Within r²SCAN, Al5N4 [I-4] is found to have a cell volume (18 atoms) of 206.5 Å³.

CdZr₃O [Cmcm, No. 63] was studied in PBEsol, where its cell volume (20 atoms) equals 354.5 Å³ and its volume per atom equals 17.72 Å³.

C4H14F5N2Sc [Ibam] was studied in r²SCAN+rVV10, where its cell volume equals 845.5 Å³, its number of formula units Z equals 4 and its volume per atom equals 8.130 Å³.

K4GaBr5 [I4] was studied in WC, where its cell volume equals 687.7 Å³, its number of formula units Z equals 2 and its volume per atom equals 34.39 Å³.

Within r²SCAN+rVV10, YNiSb [F-43m] is found to have a cell volume of 250.8 Å³ and a number of atoms in the cell of 12.

Within r²SCAN, Y₄Co₃C₅ [C2/m, No. 12] is found to have a cell volume of 353.5 Å³ and a number of formula units Z of 2.

SnSSe [P6₃mc, No. 186] was studied in optB88-vdW, where its cell volume (Z = 2) equals 148.5 Å³.

Ca2Al3InO8 [Pm] was studied in rMS-RPBEl, where its cell volume equals 163.7 Å³ and its number of formula units Z equals 1.

Ti₂Te [C2/m, No. 12] was studied in PBEsol, where its cell volume (Z = 8) equals 474.3 Å³.

AgIn₃As₂Te₂ [P4̄m2, No. 115] was studied in PET-OMAD-S (machine-learned potential), where its cell volume equals 244.9 Å³ and its number of formula units Z equals 1.

Within PET-OMat-S (machine-learned potential), Pd3Pt3Ge8 [P2/m] is found to have a cell volume (Z = 1) of 254.6 Å³.

LiAlV₄O₆ [C2/m, No. 12] was studied in r²SCAN+U, where its cell volume (24 atoms) equals 226.6 Å³.

V₄In₂CO [P3̄m1, No. 164] was studied in SOGGA, where its cell volume equals 105.0 Å³, its number of formula units Z equals 1 and its volume per atom equals 13.12 Å³.

AlB2-type LuB₂ [P6/mmm, No. 191] was studied in revPBE+D3(BJ), where its cell volume equals 32.18 Å³ and its number of atoms in the cell equals 3.

Ta₄Nb₂CN₂ [C2, No. 5] was studied in PET-OMat-S (machine-learned potential), where its cell volume (Z = 2) equals 247.6 Å³.

Within MS-PBEl, Cr₄Mn₃Ru [Pmmm, No. 47] is found to have a cell volume (8 atoms) of 90.66 Å³.

In₂GaAsPSb [P1, No. 1] was studied in r²SCAN+D3(BJ), where its cell volume (Z = 1) equals 162.6 Å³ and its volume per atom equals 27.10 Å³.

Within LDA, Mo₂RhAl [Pmmm, No. 47] is found to have a cell volume (4 atoms) of 56.83 Å³.

K₇SrGd₂B₁₅O₃₀ [R32, No. 155] was studied in r²SCAN, where its cell volume (hexagonal axes) equals 2325 Å³ and its number of atoms in the cell equals 165.

SnMgSe₂ [P6₃mc, No. 186] was studied in r²SCAN+rVV10, where its cell volume equals 225.2 Å³ and its number of formula units Z equals 2.

BaPd₂Au₄ [I4/mmm, No. 139] was studied in PET-MAD-S 1.6 (machine-learned potential), where its cell volume (Z = 2) equals 279.4 Å³ and its volume per atom equals 19.96 Å³.

Within PET-MAD-S 1.6 (machine-learned potential), MgZn₃W₄Se₁₆ [C2, No. 5] is found to have a cell volume of 1190 Å³ and a number of formula units Z of 2.

Within PET-MAD-S 1.6 (machine-learned potential), Sc₂InN₃ [I4/mmm, No. 139] is found to have a cell volume (Z = 2) of 141.1 Å³ and a volume per atom of 11.76 Å³.

TlGaPAs [Ima2] was studied in MACE-MPA-0 (machine-learned potential), where its cell volume equals 820.7 Å³ and its number of atoms in the cell equals 32.

Within r²SCAN, AgAu4Zn15 [P4/mmm] is found to have a cell volume of 296.2 Å³, a number of formula units Z of 1 and a volume per atom of 14.81 Å³.

Sc₅Si₃ [P6₃/mcm, No. 193] was studied in PET-MAD (a learned potential that was trained on r²SCAN), at its own relaxed structure and not DFT's, where its cell volume equals 314.4 Å³ and its number of formula units Z equals 2.

AlGaAs2 [P1] was studied in PBEsol, where its cell volume equals 367.9 Å³, its number of formula units Z equals 4 and its volume per atom equals 22.99 Å³.

LiMgIn [P3m1, No. 156] was studied in r²SCAN, where its cell volume (Z = 1) equals 61.98 Å³ and its volume per atom equals 20.66 Å³.

Within PBE+D3(BJ), GeSSe [P3m1, No. 156] is found to have a cell volume (Z = 3) of 187.6 Å³.

C₁₂H₁₆ClN [P2₁, No. 4] was studied in r²SCAN+rVV10, where its cell volume (Z = 2) equals 591.6 Å³.

GdNi₈Si₃ [C2/c, No. 15] was studied in PBE+U, where its cell volume (Z = 4) equals 592.8 Å³.

ZrSiS₄ [P2/m, No. 10] was studied in r²SCAN+rVV10, where its cell volume (6 atoms) equals 124.3 Å³.